{"compound": "amorphous Si0.79Ca0.21O1.049N0.494", "method": "r2SCAN+rVV10", "remark": "a learned potential made the glass", "harmonic heat capacity (100 K) [J/(g K)]": 0.243, "harmonic heat capacity (150 K) [J/(g K)]": 0.393, "harmonic heat capacity (200 K) [J/(g K)]": 0.520, "harmonic heat capacity (250 K) [J/(g K)]": 0.626, "harmonic heat capacity (300 K) [J/(g K)]": 0.714, "harmonic heat capacity (400 K) [J/(g K)]": 0.845}
{"compound": "amorphous Si0.88Zr0.12O0.317N1.122", "method": "r2SCAN+rVV10", "remark": "a learned potential made the glass", "harmonic heat capacity (500 K) [J/(g K)]": 0.843, "harmonic heat capacity (600 K) [J/(g K)]": 0.901}
{"compound": "amorphous Co89Zr11", "method": "r2SCAN", "remark": "a learned potential made the glass; some cells are partly ordered", "harmonic heat capacity (500 K) [J/(g K)]": 0.388, "harmonic heat capacity (600 K) [J/(g K)]": 0.391}
{"compound": "amorphous 33.3Al2O3-66.7HfO2 (mol%)", "method": "r2SCAN+rVV10", "remark": "a learned potential made the glass", "harmonic heat capacity (500 K) [J/(g K)]": 0.454, "harmonic heat capacity (600 K) [J/(g K)]": 0.473}
{"compound": "amorphous Hf0.5Mg0.26Al0.24O0.648N0.648", "method": "r2SCAN+rVV10", "remark": "a learned potential made the glass", "harmonic heat capacity (100 K) [J/(g K)]": 0.132, "harmonic heat capacity (150 K) [J/(g K)]": 0.203, "harmonic heat capacity (200 K) [J/(g K)]": 0.263, "harmonic heat capacity (250 K) [J/(g K)]": 0.308, "harmonic heat capacity (300 K) [J/(g K)]": 0.343, "harmonic heat capacity (400 K) [J/(g K)]": 0.387}
{"compound": "amorphous 55TiO2-45HfO2 (mol%)", "method": "r2SCAN+rVV10", "remark": "a learned potential made the glass", "harmonic heat capacity (500 K) [J/(g K)]": 0.476, "harmonic heat capacity (600 K) [J/(g K)]": 0.493}
{"compound": "amorphous 26.6La2O3-17.3Sc2O3-33.1TiO2-23ZrO2 (mol%)", "method": "r2SCAN+rVV10", "remark": "a learned potential made the glass", "harmonic heat capacity (500 K) [J/(g K)]": 0.531, "harmonic heat capacity (600 K) [J/(g K)]": 0.546}
{"compound": "amorphous Fe51Ni34B15", "method": "r2SCAN", "remark": "a learned potential made the glass", "harmonic heat capacity (100 K) [J/(g K)]": 0.238, "harmonic heat capacity (150 K) [J/(g K)]": 0.332, "harmonic heat capacity (200 K) [J/(g K)]": 0.385, "harmonic heat capacity (250 K) [J/(g K)]": 0.417, "harmonic heat capacity (300 K) [J/(g K)]": 0.438, "harmonic heat capacity (400 K) [J/(g K)]": 0.461}
{"compound": "amorphous 81TiO2-10.7Nb2O5-8.3Al2O3 (mol%)", "method": "r2SCAN+rVV10", "remark": "a learned potential made the glass", "harmonic heat capacity (500 K) [J/(g K)]": 0.770, "harmonic heat capacity (600 K) [J/(g K)]": 0.800}
{"compound": "amorphous Zr76Cu24", "method": "r2SCAN", "remark": "a learned potential made the glass", "harmonic heat capacity (100 K) [J/(g K)]": 0.215, "harmonic heat capacity (150 K) [J/(g K)]": 0.254, "harmonic heat capacity (200 K) [J/(g K)]": 0.271, "harmonic heat capacity (250 K) [J/(g K)]": 0.279, "harmonic heat capacity (300 K) [J/(g K)]": 0.284, "harmonic heat capacity (400 K) [J/(g K)]": 0.288}
{"compound": "amorphous Fe69Co16Sc15", "method": "r2SCAN", "remark": "a learned potential made the glass; some cells are partly ordered", "harmonic heat capacity (100 K) [J/(g K)]": 0.254, "harmonic heat capacity (150 K) [J/(g K)]": 0.342, "harmonic heat capacity (200 K) [J/(g K)]": 0.385, "harmonic heat capacity (250 K) [J/(g K)]": 0.408, "harmonic heat capacity (300 K) [J/(g K)]": 0.422, "harmonic heat capacity (400 K) [J/(g K)]": 0.437}
{"compound": "amorphous 72.1HfO2-9.3Ta2O5-18.6ZrO2 (mol%)", "method": "r2SCAN+rVV10", "remark": "a learned potential made the glass", "harmonic heat capacity (500 K) [J/(g K)]": 0.346, "harmonic heat capacity (600 K) [J/(g K)]": 0.358}
{"compound": "amorphous Fe59B29Sc12", "method": "r2SCAN", "remark": "a learned potential made the glass", "harmonic heat capacity (100 K) [J/(g K)]": 0.241, "harmonic heat capacity (150 K) [J/(g K)]": 0.350, "harmonic heat capacity (200 K) [J/(g K)]": 0.421, "harmonic heat capacity (250 K) [J/(g K)]": 0.467, "harmonic heat capacity (300 K) [J/(g K)]": 0.498, "harmonic heat capacity (400 K) [J/(g K)]": 0.536}
{"compound": "amorphous 64Ta2O5-36La2O3 (mol%)", "method": "r2SCAN+rVV10", "remark": "a learned potential made the glass", "harmonic heat capacity (500 K) [J/(g K)]": 0.350, "harmonic heat capacity (600 K) [J/(g K)]": 0.361}
{"compound": "amorphous 76HfO2-24GeO2 (mol%)", "method": "r2SCAN+rVV10", "remark": "a learned potential made the glass", "harmonic heat capacity (500 K) [J/(g K)]": 0.358, "harmonic heat capacity (600 K) [J/(g K)]": 0.370}
{"compound": "amorphous 66.7SiO2-26La2O3-7.3P2O5 (mol%)", "method": "r2SCAN+rVV10", "remark": "a learned potential made the glass", "harmonic heat capacity (500 K) [J/(g K)]": 0.586, "harmonic heat capacity (600 K) [J/(g K)]": 0.615}